Calculated properties

ScV2O6 in Cm | r2SCAN+U | highest phonon frequency 1044 cm-1 | highest longitudinal phonon frequency at gamma 1042 cm-1 | mean phonon frequency 400 cm-1 | Debye temperature of the mean phonon frequency 766 K | widest phonon gap 29 cm-1 | zero point energy 74.3 meV/atom
rhodium orthovanadate in Cmcm | DFT (r2SCAN) | highest phonon frequency 967 cm-1 | highest longitudinal phonon frequency at gamma 951 cm-1 | mean phonon frequency 425 cm-1 | Debye temperature of the mean phonon frequency 815 K | widest phonon gap 110 cm-1 | zero point energy 79.0 meV/atom